Calculated properties

formula; symmetry; system; method; computed band gap [eV]
AlRe2Nb; Fm-3m; nonmagnetic calculation; DFT (r2SCAN); 0.00